crystal & space group & system & theory & remark & result \\
\hline
TaRhCu & Ama2 & - & r²SCAN & - & colour CIELAB (L*) 75; colour CIELAB (a*) 2; colour CIELAB (b*) -4; colour CIELAB (C*) 4 \\
Au$_{2}$I$_{4}$BrCl & Pm, monoclinic & - & r²SCAN & - & volume 36.6 Å³/atom \\
GeRuSe & Pmn2$_{1}$, orthorhombic & holes & HSE06 + SOC & - & Seebeck coefficient at 600 K (doping 1e+18 per cm³) 746 μV/K; Seebeck coefficient at 600 K (doping 1e+19 per cm³) 548 μV/K; Seebeck coefficient at 600 K (doping 1e+20 per cm³) 354 μV/K; Seebeck coefficient at 600 K (doping 1e+21 per cm³) 182 μV/K \\
face-centered cubic Au(100)/zircon-type ZrSiO$_{4}$(110) & - & - & r²SCAN+rVV10 & this method failed a lab check: work of separation & work of separation 0.49 J/m² \\
Sr$_{3}$Ga$_{2}$As$_{4}$ & C2/c, monoclinic & - & r²SCAN+rVV10 & - & electrons per atom (filled shells, Ga 4s) 1.1; band centre from the valence band top (filled shells, Ga 4s) -7.22 eV; electrons per atom (filled shells, Ga 4p) 1.9; electrons per atom (filled shells, As 4s) 1.6; band centre from the valence band top (filled shells, As 4s) -10.38 eV; electrons per atom (filled shells, As 4p) 4.3 \\
WZnAl$_{2}$ & I$\bar{4}$m2, tetragonal & biaxially strained by -2% in the (001) plane & r²SCAN & - & volume 14.1 Å³/atom \\
defect chalcopyrite ZnIn$_{2}$Te$_{4}$ & - & - & r²SCAN+rVV10 & - & shear modulus 18 GPa; Young's modulus 45 GPa \\
CdSnSSe & Pmm2, orthorhombic & at 4 GPa & r²SCAN+rVV10 & - & density of states within about 0.2 eV of the Fermi level 0.205 states/eV per atom \\